We ran MACE-MPA-0 (machine-learned potential) on PbMgSSe [No. 160] and found that its conventional cell volume (hexagonal axes) is 287.1 Å³ and its number of formula units Z is 3.
We ran HSE06 on NbZnPt2 [P4/mmm] and found that its conventional cell volume (Z = 1) is 61.71 Å³.
We ran PET-OMAD-S (machine-learned potential) on ZrTaNb₂N₄ [No. 166] and found that its conventional cell volume (hexagonal axes, 24 atoms) is 258.7 Å³ and its volume per atom is 10.78 Å³.
We ran PBE on hcp Nb [No. 194] and found that its conventional cell volume is 37.20 Å³, its number of atoms in the cell is 2 and its volume per atom is 18.60 Å³.